{"compound": "Fe2O(CO3)2", "space_group": "C2/c", "method": "r2SCAN+U+rVV10", "volume of the conventional unit cell (44 atoms) [Å³]": 540.3}
{"compound": "MgHCl", "space_group": "Pnma", "method": "DFT (r2SCAN)", "volume of the conventional unit cell (Z = 4) [Å³]": 203.6}
{"compound": "Ca2SnGeSe4", "space_group": "P2/m", "method": "SevenNet-l3i5 (machine-learned potential)", "volume of the conventional unit cell (8 atoms) [Å³]": 213.6, "volume per atom [Å³]": 26.70}
{"compound": "LaScAl2O6", "space_group": "P-3m1", "method": "MACE-MPA-0 (machine-learned potential)", "volume of the conventional unit cell [Å³]": 120.1, "number of formula units Z": 1}
{"compound": "Li2AgSn", "space_group": "Fm-3m", "method": "DFT (r2SCAN)", "volume of the conventional unit cell (16 atoms) [Å³]": 272.2}
{"compound": "Ti5Al11", "space_group": "P4mm", "method": "DFT (r2SCAN)", "volume of the conventional unit cell [Å³]": 250.7, "number of formula units Z": 1}
{"compound": "CeAsTe", "space_group": "I4/mmm", "method": "r2SCAN+rVV10", "volume of the conventional unit cell [Å³]": 317.5, "number of formula units Z": 4}
{"compound": "Sn2SeS3", "space_group": "C2", "method": "DFT (r2SCAN)", "volume of the conventional unit cell (12 atoms) [Å³]": 357.5, "volume per atom [Å³]": 29.79}
{"compound": "CdHg3F8", "space_group": "Pm", "method": "DFT (PBEsol)", "volume of the conventional unit cell (12 atoms) [Å³]": 153.7}
{"compound": "CdHgZn2Te4", "space_group": "I-4", "method": "r2SCAN+D3(BJ)", "volume of the conventional unit cell [Å³]": 498.4, "number of formula units Z": 2}
{"compound": "NiRu2Zn", "space_group": "P4/mmm", "method": "DFT (r2SCAN)", "volume of the conventional unit cell [Å³]": 51.31, "number of formula units Z": 1}
{"compound": "LiGaO2", "space_group": "Pnma", "method": "r2SCAN+rVV10", "volume of the conventional unit cell (Z = 4) [Å³]": 136.6}
{"compound": "NbOIBr", "space_group": "P1", "method": "r2SCAN+D3(BJ)", "volume of the conventional unit cell [Å³]": 204.6, "number of formula units Z": 2}
{"compound": "ScMn6Fe6", "space_group": "Immm", "method": "DFT (r2SCAN)", "volume of the conventional unit cell (26 atoms) [Å³]": 348.4}
{"compound": "In5AlP4As2", "space_group": "P3m1", "method": "r2SCAN+SOC", "volume of the conventional unit cell (Z = 1) [Å³]": 308.2, "volume per atom [Å³]": 25.68}
{"compound": "Al3SeS", "space_group": "P2/m", "method": "DFT (r2SCAN)", "volume of the conventional unit cell [Å³]": 204.6, "number of atoms in the cell": 10, "volume per atom [Å³]": 20.46}
{"compound": "Ba2TiRuO6", "space_group": "P4/mmm", "method": "optPBE-vdW", "volume of the conventional unit cell (Z = 1) [Å³]": 130.8}
{"compound": "Au2Sb", "space_group": "P63/mmc", "method": "MACE-MPA-0 (machine-learned potential)", "volume of the conventional unit cell [Å³]": 136.3, "number of formula units Z": 2}
{"compound": "TaW2Mo8", "space_group": "C2/m", "method": "PET-OMat-S (machine-learned potential)", "volume of the conventional unit cell [Å³]": 353.1, "number of atoms in the cell": 22}
{"compound": "TiTaN2", "space_group": "P-6m2", "method": "DFT (PBE)", "volume of the conventional unit cell (Z = 1) [Å³]": 40.85, "volume per atom [Å³]": 10.21}
{"compound": "wurtzite-derived ZnSiN2", "method": "PBE+D3(BJ)+U", "volume of the conventional unit cell (Z = 4) [Å³]": 159.1}
{"compound": "SrBaHfSnO6", "space_group": "P4/mmm", "method": "DFT (r2SCAN)", "volume of the conventional unit cell [Å³]": 279.3, "number of atoms in the cell": 20}
{"compound": "Ra2CdH6", "space_group": "Fm-3m", "method": "DFT (r2SCAN)", "volume of the conventional unit cell (36 atoms) [Å³]": 593.3}
{"compound": "AgAuIn2Se4", "space_group": "I-4", "method": "DFT (PBEsol)", "volume of the conventional unit cell (Z = 2) [Å³]": 434.9}
{"compound": "GaAlO3", "space_group": "R3", "method": "MACE-MPA-0+D3(BJ) (machine-learned potential)", "volume of the conventional unit cell (hexagonal axes, Z = 12) [Å³]": 550.6}
{"compound": "SiGe3", "space_group": "P-4m2", "method": "DFT (LDA)", "volume of the conventional unit cell [Å³]": 87.46, "number of formula units Z": 1}
{"compound": "Li4Hf2ZnIn5", "space_group": "I4/mmm", "method": "DFT (r2SCAN)", "volume of the conventional unit cell [Å³]": 448.1, "number of atoms in the cell": 24}
{"compound": "Cd2Zn6S5Se3", "space_group": "P3m1", "method": "Stillinger-Weber (force field)", "volume of the conventional unit cell (16 atoms) [Å³]": 352.5, "volume per atom [Å³]": 22.03}
{"compound": "TiRu3Al5", "space_group": "Imm2", "method": "DFT (PBEsol)", "volume of the conventional unit cell [Å³]": 298.4, "number of atoms in the cell": 18}
{"compound": "Ba4Ag2N", "space_group": "P21/m", "method": "DFT (PBEsol)", "volume of the conventional unit cell (Z = 2) [Å³]": 520.1}
{"compound": "AuCNS", "space_group": "Pnnm", "method": "DFT (PBEsol)", "volume of the conventional unit cell [Å³]": 303.9, "number of formula units Z": 4, "volume per atom [Å³]": 19.00}
{"compound": "GaB4As3PSb", "space_group": "P1", "method": "DFT (r2SCAN)", "volume of the conventional unit cell (Z = 1) [Å³]": 156.2}